formula; space group; method; result
LiLaF4; I-4; r2SCAN; "volume of the unit cell 172.1 Å³; number of atoms in the cell 12; volume per atom 14.34 Å³"
In2GaAlP4; R3m; SevenNet-l3i5 (machine-learned potential); "volume of the unit cell (hexagonal axes, 24 atoms) 563.8 Å³; volume per atom 23.49 Å³"